{"compound": "Fr2KRhF6", "space_group": "Fm-3m", "method": "r2SCAN shifted to the HSE06 gap", "n_∞": 1.59, "high-frequency relative permittivity": 2.54, "refractive index at a wavelength of 589 nm": 1.61, "Abbe number": 70, "lowest photon energy with direct absorption coefficient α_dir ≥ 1 μm⁻¹ [eV]": 7.65, "calculated onset–gap separation (E_onset − E_gap) [eV]": 3.04}